DFT results

1. O3-NaO₂Rh: PET-OMAD-S (machine-learned potential) cell volume (hexagonal axes, 12 atoms) 128.9 Å³, volume per atom 10.74 Å³
2. Al₂O₆SrTh (I4/mmm): DFT-r2SCAN cell volume (40 atoms) 431.2 Å³
3. indium monotelluride-II: PET-OMat-S (machine-learned potential) cell volume 249.2 Å³, number of atoms in the cell 8, volume per atom 31.15 Å³
4. Ga₂H₂STe (P1): HSE06+D3(BJ) cell volume (Z = 2) 243.8 Å³, volume per atom 20.32 Å³
5. Ge₄S₆Sn (F4̄3m): DFT-r2SCAN cell volume 1346 Å³, number of formula units Z 4, volume per atom 30.59 Å³
6. F₂Gd₂OSe (P6₃/m): DFT-r2SCAN cell volume (36 atoms) 599.4 Å³, volume per atom 16.65 Å³
7. Ag₂AlSr (R3m): DFT-r2SCAN cell volume (hexagonal axes) 304.5 Å³, number of atoms in the cell 12
8. C₁₂H₄F₄Cl₂O₂ (P1̄): r2SCAN+D3(BJ)-ATM cell volume 299.7 Å³, number of atoms in the cell 24
9. Ga7NP3As3 (R3m): HISS cell volume (hexagonal axes, Z = 3) 826.6 Å³
10. BKMgN₂ (I4̄m2): PET-OMAD-S (machine-learned potential) cell volume 181.4 Å³, number of formula units Z 2, volume per atom 18.14 Å³
11. As₂Mo₃P (P6̄2c): PET-OMat-S (machine-learned potential) cell volume (Z = 2) 188.3 Å³, volume per atom 15.69 Å³
12. CoRu (Pm3̄m): SCAN (remark: doubtful) cell volume (2 atoms) 24.83 Å³